Calculated properties

Calculations on Cd1 Nb1 Pt2 in No. 123 with PBEsol+DMFT yield a linear specific heat coefficient γ of 4.092 mJ/(mol K²).

With PBEsol+DMFT, we obtain for Co3 Pd2 in No. 139 a linear specific heat coefficient γ of 114.15 mJ/(mol K²).